Simulation summary

- NpO2 (space group Fm-3m): rVV10+U total spin moment 3.0 μB per formula unit
- AgMnP2Se6 (space group C2): r2SCAN+rVV10 total spin moment 4.0 μB per formula unit
- Co2 In1 Ta1 (space group Fm-3m): HSE12s total spin moment 2.89 μB per formula unit
- As2 Fe1 O6 Ru1 (space group R3m): RPBE (remark: another spin order may be lower) total spin moment 4.71 μB per formula unit
- O6 P2 Pb1 (space group C2): r2SCAN meta-GGA total spin moment 0.00 μB per formula unit
- A-site-ordered perovskite SrCu3Ti4O12: r2SCAN+U total spin moment 0.00 μB per formula unit
- Ag1 Cu2 P1 S4 (space group Pmn2_1): HSE06+D3 total spin moment 0.00 μB per formula unit
- Hf1 Re1 W1 (space group I4mm): r2SCAN meta-GGA total spin moment 0.00 μB per formula unit
- Mg2C (space group P42/mnm): r2SCAN meta-GGA total spin moment 0.00 μB per formula unit
- Fe2 O5 Sr2 (space group Pmmm): r2SCAN+U (remark: the magnetic order is undecided) total spin moment 8.00 μB per formula unit
- NaFe(AsO4)F (space group C2/c): r2SCAN+U total spin moment 0.00 μB per formula unit
- Ba1 O5 Ti2 (space group Pnma): r2SCAN+rVV10 total spin moment 0.00 μB per formula unit
- In1 Mg13 Se7 Te7 (space group P1): HSEsol total spin moment 0.00 μB per formula unit
- Au1 Nb1 Ta2 (space group P4_2/mmc): r2SCAN meta-GGA (remark: the magnetic order is undecided) total spin moment 0.34 μB per formula unit
- Mn4NiPt3 (space group I4/mmm): r2SCAN meta-GGA total spin moment 0.00 μB per formula unit
- Ag2HgSiTe2Se2 (space group C2): r2SCAN+rVV10 total spin moment 0.00 μB per formula unit
- TiMnAu4Zn2 (space group P4/mmm): DFT-LDA (remark: another spin order may be lower) total spin moment 3.80 μB per formula unit
- Tl3TcO5 (space group Pmma): r2SCAN meta-GGA total spin moment 0.00 μB per formula unit
- Mn2Ge (space group P-62m): r2SCAN meta-GGA total spin moment 6.03 μB per formula unit
- Gd1 I2 O1 (space group C2/m): r2SCAN+rVV10 total spin moment 0.00 μB per formula unit
- O1 Rb6 (space group C2/m): optB86b-vdW total spin moment 0.00 μB per formula unit
- CsLu(CO3)2 (space group P-4m2): HSE06 hybrid DFT total spin moment 0.00 μB per formula unit
- In1 Ni2 O4 (space group Fd-3m): r2SCAN meta-GGA total spin moment 3.00 μB per formula unit
- F6 Li1 Ru1 (space group R-3): r2SCAN meta-GGA total spin moment 0.00 μB per formula unit
- Al6 La2 Zn3 (space group P-62m): r2SCAN meta-GGA total spin moment 0.00 μB per formula unit
- In2Zr3Te6 (space group C2/m): r2SCAN meta-GGA total spin moment 0.00 μB per formula unit
- Gd1 O4 Pa1 (space group R-3m): DFT (PBE) total spin moment 0.00 μB per formula unit
- PaFeCoH6 (space group P-6m2): r2SCAN meta-GGA total spin moment 1.29 μB per formula unit
- Al2 Pr1 Si2 (space group P-3m1): DFT (PBEsol) (remark: 4f moments left out) total spin moment 0.00 μB per formula unit
- Co3 Cu3 Sn2 (space group Pmmm): BEEF-vdW (remark: doubtful; another spin order may be lower) total spin moment 1.66 μB per formula unit
- NaCuAl2S4 (space group Pmn21): r2SCAN meta-GGA total spin moment 0.00 μB per formula unit
- B1 Cs1 H4 (space group F-43m): r2SCAN meta-GGA total spin moment 0.00 μB per formula unit